Simulation summary

Q: What does PET-OMat-S (machine-learned potential) give for NaLiMnI$_3$Br (P1, no. 1)?
A: The cell volume is 283.8 Å³ and the number of formula units Z is 1.

Q: What does PBEsol give for Mg4Sc4ZnAg (Cmmm) (remark: doubtful: it relaxed to a cell whose proportions differ from the given one's by over 8%)?
A: The conventional cell volume is 424.3 Å³ and the number of formula units Z is 2.

Q: What does MACE-MPA-0 (machine-learned potential) give for L12 ZnPt3 (Pm-3m)?
A: The unit-cell volume (4 atoms) is 60.56 Å³.

Q: What does r²SCAN+rVV10 give for KLaMgBr6 (P-31c)?
A: The unit cell volume is 625.7 Å³ and the number of formula units Z is 2.

Q: What does r²SCAN+rVV10 give for La$_2$ZnO$_4$ (Pnma, no. 62)?
A: The unit cell volume (28 atoms) is 476.3 Å³.

Task: estimate the MACE-MPA-0 (machine-learned potential) result for LaCeIr$_2$Ga$_6$ (Amm2, no. 38).
Answer: cell volume V (20 atoms) 397.6 Å³

Q: What does PBE give for MoTaCN (P4/mmm, no. 123)?
A: The volume of the conventional unit cell (4 atoms) is 42.61 Å³.

Q: What does r²SCAN+U give for FePO$_4$ (iron(III) phosphate) (C222$_1$, no. 20)?
A: The unit cell volume is 371.3 Å³ and the number of atoms in the cell is 24.

Task: estimate the EAM (force field) result for L10 NiFe (P4/mmm, no. 123).
Answer: unit cell volume 20.64 Å³ and number of formula units Z 1

Q: What does r2SCAN give for BaTiOF₄ (Pbcm)?
A: The unit cell volume (28 atoms) is 391.7 Å³.

Task: estimate the HSE06 result for CuAsSe (Pnma, no. 62).
Answer: cell volume (Z = 4) 261.0 Å³ and volume per atom 21.75 Å³

Q: What does r²SCAN+rVV10 give for TiWN$_2$ (R$\bar{3}$m, no. 166)?
A: The cell volume V (hexagonal axes) is 117.0 Å³, the number of formula units Z is 3 and the volume per atom is 9.748 Å³.

Q: What does PW91 give for Hf$_2$ZrTiO$_8$ (P$\bar{4}$2m, no. 111)?
A: The unit-cell volume (12 atoms) is 132.2 Å³ and the volume per atom is 11.02 Å³.

Q: What does r²SCAN+rVV10 give for RbOsBr$_6$ (R$\bar{3}$m, no. 166)?
A: The volume of the conventional unit cell (hexagonal axes) is 755.0 Å³, the number of formula units Z is 3 and the volume per atom is 31.46 Å³.

Q: What does r2SCAN give for GeTcO$_4$ (P2/c, no. 13)?
A: The unit cell volume is 120.6 Å³ and the number of atoms in the cell is 12.

Q: What does HSE06 give for CdZn$_5$S$_6$ (R3, no. 146)?
A: The unit cell volume (hexagonal axes) is 748.8 Å³ and the number of atoms in the cell is 36.

Task: estimate the LDA result for TiSe$_2$ (titanium(IV) selenide) (R$\bar{3}$m, no. 166).
Answer: volume of the unit cell (hexagonal axes, Z = 3) 186.1 Å³

Q: What does r2SCAN give for Sc$_3$VO (P4/mmm, no. 123)?
A: The unit cell volume is 87.85 Å³ and the number of atoms in the cell is 5.

Q: What does r2SCAN give for La$_4$CuIn$_3$ (P4/mmm, no. 123)?
A: The conventional cell volume is 232.9 Å³ and the number of formula units Z is 1.

Q: What does GFN1-xTB (tight binding) give for AlGa$_5$N$_6$ (R3, no. 146)?
A: The unit-cell volume (hexagonal axes) is 462.5 Å³ and the number of atoms in the cell is 36.

Task: estimate the MACE-MPA-0 (machine-learned potential) result for Ta$_2$Ru (Fmmm, no. 69).
Answer: unit cell volume 199.1 Å³ and number of atoms in the cell 12

Task: estimate the r2SCAN result for Ti2VIr (P4/mmm).
Answer: unit cell volume 59.88 Å³ and number of formula units Z 1

Task: estimate the r2SCAN result for CsPt$_3$Tl (Pmmn, no. 59).
Answer: conventional cell volume (10 atoms) 267.5 Å³ and volume per atom 26.75 Å³

Task: estimate the PET-OMAD-S (machine-learned potential) result for NbPt5Cu2 (I4/mmm).
Answer: unit cell volume (16 atoms) 229.0 Å³